DFT results

1. Zn$_{2}$HgS$_{2}$Te (I$\bar{4}$m2), pressurized to 1.5 GPa: DD-r2SCANH theoretical band-gap energy 1.36 eV
2. CaZnGe (P6$_{3}$/mmc): GAM (remark: doubtful: it relaxed to a cell whose proportions differ from the given one's by over 8%) theoretical band-gap energy 0.00 eV